DFT results

Crystal; Symmetry; System; Method; Result
Cu3NbS4; I-4, tetragonal; -; r²SCAN; "density 4.25 g/cm^3; energy relative to competing phases 84 meV atom⁻¹; cohesion energy 4.37 eV per atom"
Fe2CoB2; P4/mbm, tetragonal; -; r²SCAN; "density 7.36 g/cm^3; energy relative to competing phases 27 meV atom⁻¹; cohesion energy 5.52 eV per atom; density of states at the Fermi level 0.51 per eV per atom"
Th2PTe; R-3m, rhombohedral; -; r2SCAN+rVV10; "density 9.19 g/cm^3; energy relative to competing phases 12 meV atom⁻¹; cohesion energy 6.23 eV per atom; density of states at the Fermi level 0.79 per eV per atom"
NaCuAl2O4; R-3m; 2 + 2 superlattice; r²SCAN; "density 4.574 g/cm^3; average distance from each atom to its closest neighbor 2.021 Å; a 2.834 Å; unit-cell parameter c 64.03 Å; average distance from Na to its 6 nearest neighbors 2.315 Å; average distance from Cu to its 6 nearest neighbors 2.364 Å"